DFT results

Calculations on AlGaO4Si (space group R3c, No. 161) with r²SCAN yield a volume of the conventional unit cell (hexagonal axes) of 1977 Å³ and a number of atoms in the cell of 126.

With CHGNet 0.3.0 (machine-learned potential), we obtain for Ge5SiTa3 (space group C2, No. 5) a volume of the conventional unit cell of 290.5 Å³, a number of atoms in the cell of 18 and a volume per atom of 16.14 Å³.

Calculations on HfSnO4 (space group P-4m2) with PET-OMat-S (machine-learned potential) yield a volume of the conventional unit cell of 69.94 Å³, a number of atoms in the cell of 6 and a volume per atom of 11.66 Å³.

Calculations on BCu2KN2 (space group I4/mmm, No. 139) with PET-OMAD-S (machine-learned potential) yield a volume of the conventional unit cell (Z = 2) of 138.8 Å³ and a volume per atom of 11.57 Å³.

Calculations on B2GaSTi4 (space group P-6m2, No. 187) with MACE-MPA-0 (machine-learned potential) yield a volume of the conventional unit cell (8 atoms) of 111.0 Å³.

With SevenNet-l3i5 (machine-learned potential), we obtain for BaFeLaMg2 (space group P4/mmm, No. 123) a volume of the conventional unit cell of 150.6 Å³, a number of formula units Z of 1 and a volume per atom of 30.11 Å³.

With PBEsol, we obtain for Ga4InLu3O12 (space group R3, No. 146) a volume of the conventional unit cell (hexagonal axes) of 706.7 Å³ and a number of atoms in the cell of 60.

With PBEsol, we obtain for AlCdCuTe3 (space group Cm, No. 8) a volume of the conventional unit cell (Z = 2) of 348.9 Å³.

Calculations on Al2Co8MoW (space group P3m1, No. 156) with r²SCAN (remark: doubtful) yield a volume of the conventional unit cell of 145.6 Å³ and a number of formula units Z of 1.

Calculations on KRb5S3 (space group Pnma, No. 62) with r2SCAN+rVV10 yield a volume of the conventional unit cell (36 atoms) of 1197 Å³.

Calculations on rock-salt CdS (space group Fm-3m, No. 225) with r2SCAN+D4 yield a volume of the conventional unit cell (8 atoms) of 161.1 Å³ and a volume per atom of 20.14 Å³.

With r²SCAN, we obtain for Al3CrRu (space group P4/nmm, No. 129) a volume of the conventional unit cell (Z = 8) of 550.4 Å³.

Calculations on GaO6SbSr2 (space group P21/m, No. 11) with r²SCAN yield a volume of the conventional unit cell (20 atoms) of 246.2 Å³ and a volume per atom of 12.31 Å³.

Calculations on Co2AlSn2 (space group P-3m1) with r²SCAN yield a volume of the conventional unit cell (5 atoms) of 79.09 Å³.

With PBEsol, we obtain for O7PV3 (space group R3m, No. 160) a volume of the conventional unit cell (hexagonal axes) of 379.1 Å³ and a number of formula units Z of 3.

Calculations on BaNpRb2S4 (space group P2/m, No. 10) with r2SCAN+rVV10 yield a volume of the conventional unit cell (8 atoms) of 246.2 Å³ and a volume per atom of 30.77 Å³.

With r²SCAN, we obtain for Bi2F9Rb3 (space group P-3m1, No. 164) a volume of the conventional unit cell (14 atoms) of 308.1 Å³.

Calculations on delafossite CuAlO2 (space group R-3m) with PBE yield a volume of the conventional unit cell (hexagonal axes, Z = 3) of 123.4 Å³.

With r²SCAN, we obtain for AcSn3 (space group Pm-3m, No. 221) a volume of the conventional unit cell (Z = 1) of 118.7 Å³ and a volume per atom of 29.67 Å³.

Calculations on MgS (space group P3m1, No. 156) with HSE06 yield a volume of the conventional unit cell (Z = 10) of 452.3 Å³ and a volume per atom of 22.61 Å³.

Calculations on La2O4Zn (space group Cmce, No. 64) with r²SCAN yield a volume of the conventional unit cell of 392.8 Å³ and a number of formula units Z of 4.

Calculations on MnP-type AsFe with MACE-MPA-0 (machine-learned potential) (remark: not the ground state) yield a volume of the conventional unit cell of 105.5 Å³, a number of formula units Z of 4 and a volume per atom of 13.18 Å³.

With r²SCAN, we obtain for Ag2LiSb (space group Cmcm, No. 63) a volume of the conventional unit cell of 332.8 Å³ and a number of atoms in the cell of 16.

With optB88-vdW, we obtain for C2N2NiS2 (space group C2/m, No. 12) a volume of the conventional unit cell of 218.5 Å³ and a number of formula units Z of 2.

With PBE, we obtain for InLiTe2 (space group I4/mcm, No. 140) a volume of the conventional unit cell (Z = 4) of 475.4 Å³.

Calculations on Al2Ga2N3P (space group Cm, No. 8) with PET-OMat-S (machine-learned potential) yield a volume of the conventional unit cell (Z = 2) of 213.4 Å³ and a volume per atom of 13.34 Å³.

Calculations on TaAl3 (space group Pm-3m) with AM05 yield a volume of the conventional unit cell of 62.38 Å³, a number of formula units Z of 1 and a volume per atom of 15.59 Å³.

With GFN1-xTB (tight binding), we obtain for Al2As2GaP (space group Imm2, No. 44) a volume of the conventional unit cell (Z = 2) of 264.7 Å³ and a volume per atom of 22.06 Å³.

Calculations on Au8FeMn3Zn4 (space group Pm-3m, No. 221) with MACE-MPA-0 (machine-learned potential) yield a volume of the conventional unit cell (Z = 1) of 259.9 Å³ and a volume per atom of 16.25 Å³.

With EAM (force field), we obtain for Mg5Ni (space group P4/mmm, No. 123) (remark: doubtful: it relaxed to a cell whose proportions differ from the given one's by over 8%) a volume of the conventional unit cell (Z = 1) of 124.5 Å³.

Calculations on AgAl6 (space group R-3) with PBEsol yield a volume of the conventional unit cell (hexagonal axes) of 342.7 Å³ and a number of atoms in the cell of 21.

With MACE-MPA-0 (machine-learned potential), we obtain for Al2AsGa3P4 (space group Cm, No. 8) a volume of the conventional unit cell (20 atoms) of 427.0 Å³ and a volume per atom of 21.35 Å³.